Simulation summary

crystal	symmetry	case	functional	remark	result
TiMg2	P-3m1	double counting: fixed, bands: r2scan, kelvin: 600	r2SCAN+DMFT at 600 K with a fixed double counting	-	spectral weight on magnetic ions normalised to the total at the poorer edge of the DMFT energy gap, assigned 0 if there is no gap or a broad band sets it 0.00 %
C2H4N2O2	P2_1/c	under an applied pressure of 1.5 GPa	rVV10	-	calculated direct band gap 3.330 eV
ordered Zr0.5Ti2.5Co2	P4/mmm	-	DFT-r2SCAN	-	total magnetic moment per atom 0.35 μB per atom
In2MnCsBr5	I4/mcm	-	r2SCAN+U+rVV10	-	calculated smallest direct gap 2.67 eV
amorphous scandium-oxygen (40 at.% Sc and 60 at.% O)	-	Ga_Sc defect, ⟨…⟩ over sites	DFT-HSE06	this method failed its lab check; a learned potential made the glass	(1+/0) donor level above the valence band 0.77 eV; (1+/0) donor level below the conduction band 4.72 eV; (0/1-) acceptor level above the valence band 5.06 eV; (0/1-) acceptor level below the conduction band 0.43 eV; (1-/2-) double acceptor level above the valence band 4.14 eV; (1-/2-) double acceptor level below the conduction band 1.35 eV
BiIrSe	P213	(210) surface, ending in half a plane of Ir over Bi2Se2, from the bulk band edges	DFT-HSE06	-	surface electron affinity 3.82 eV
Ag2ScGaSSe3	P1	-	DFT-PBEsol	without LO-TO splitting	highest optical phonon frequency at Γ 350 cm^-1
GaAuSTe	Cc	-	PET-MAD-S 1.6 (machine-learned potential)	without LO-TO splitting	highest optical phonon frequency at Γ 369 cm^-1
Rb5SiO4(OH)	C2/m	-	DFT-r2SCAN	-	V_zz(H) 4.73 ×10²¹ V/m²; quadrupole asymmetry parameter for hydrogen 0.00; H quadrupolar coupling constant C_Q (absolute value) 0.327 MHz; highest H NQR frequency 0.246 MHz; V_zz(Si) -0.42 ×10²¹ V/m²; quadrupole asymmetry parameter for silicon 0.71
ordered Sr0.5Ca0.5F2	P4/mmm	ε_biax = -2% in the (001) plane	DFT-HSE06	-	m_e* 0.57 m_e
GaOF	P4_12_12	evaluated at temperature T = 300 K	DFT-r2SCAN	-	intragrain lattice thermal conductivity along a for a grain size of 100 nm 4.0 W/m-K; lattice thermal conductivity along the b axis within a single 100 nm grain 4.0 W/m-K; phonon thermal conductivity in the c direction inside one 100 nm grain 12 W/m-K
Zn6Cu2Pd	P-62m	-	DFT-r2SCAN	-	Drude plasma frequency 7.39 eV; root mean square (RMS) electron velocity on the Fermi surface 9.86 ×10⁵ m/s; resistivity–mean free path product (ρλ) 9.77 ×10⁻¹⁶ Ω m²; minimum plasma frequency 6.39 eV; maximum Drude plasma frequency 7.84 eV; resistivity–mean free path product along the best axis 9.38 ×10⁻¹⁶ Ω m²
Pb3SrBr8	R-3m	-	r2SCAN+rVV10	-	average volume per atom 35.4 A^3/atom
ScSeS	P-1	-	DFT-r2SCAN	-	electron effective mass for density of states calculations 2.4 m_e; N_C (300 K) 9.4e+19 per cm³; CB1–CB2 separation 0.48 eV; hole effective mass 0.44 m_e; valence band DOS mass 1.2 m_e; effective density of states in the valence band at 300 K 3.4e+19 per cm³
LiMn2GeO6	P1	-	DFT-HSE06	-	maximum magnitude of the atomic-sphere moment μ(Mn) 3.33 μ_B
MgBaSbH	P3m1	-	r2SCAN+rVV10	-	electron effective mass for density of states calculations 1.5 m_e; N_C (300 K) 4.6e+19 per cm³; CB1–CB2 separation 1.05 eV; hole effective mass 0.67 m_e; valence band DOS mass 0.69 m_e; effective density of states in the valence band at 300 K 1.4e+19 per cm³
Al2Cu4NbTi	P4/mmm	-	PET-OMat-S (machine-learned potential)	-	average volume per atom 13.9 A^3/atom
In2GeS	Pmn2_1	under an applied pressure of 3 GPa	sX-LDA	-	calculated electronic band gap 0.00 eV
layered hexagonal MoMgN2	-	ε_biax = +0.8% in the (11-20) plane	PET-OMat-S (machine-learned potential)	-	lowest zone-centre optic mode frequency (negative when imaginary) 108.5 cm^-1; average lattice thermal conductivity at 300 K 44.52 W/m-K; phonon thermal conductivity perpendicular to the c-axis at 300 K 56.27 W/m-K; lattice thermal conductivity in the c direction at 300 K 21.01 W/m-K; lattice thermal conductivity (κ_xx + κ_yy + κ_zz)/3 at 300 K with one isotope per element 52.65 W/m-K
Cu2SrOSe	Cmcm	-	DFT-HSE06	-	calculated electronic band gap 0.60 eV
Pd8Te2Se	C2/m	-	DFT-r2SCAN	-	product of resistivity and electron mean free path along the least favourable axis 29.9 ×10⁻¹⁶ Ω m²
AlFeNaH6(0001) slab	P312	spin polarization neglected	r2SCAN+rVV10	-	surface ionization potential 2.49 eV
CuLaO3	R-3c	-	DFT-r2SCAN	-	separation of the two highest valence bands in the VBM spin channel 0.01 eV
InPt8Y3	R3m	-	DFT-r2SCAN	-	product of resistivity and electron mean free path along the least favourable axis 20.1 ×10⁻¹⁶ Ω m²